{"compound": "(001) monoclinic La₂O₄ surface", "space_group": "#12", "system": "top layer O, then La, from the bulk band edges", "method": "HSE06", "surface electron affinity [eV]": 0.84}